According to r2SCAN + spin-orbit coupling, holes in In2S5 [Cc] has a Seebeck coefficient at 300 K (doping 1e+18 per cm³) of 658 μV/K, a Seebeck coefficient at 300 K (doping 1e+19 per cm³) of 460 μV/K, a Seebeck coefficient at 300 K (doping 1e+20 per cm³) of 265 μV/K and a Seebeck coefficient at 300 K (doping 1e+21 per cm³) of 84 μV/K. At the GGA-PBEsol level, KNa2H2F [Amm2] shows a bulk modulus of 26 GPa.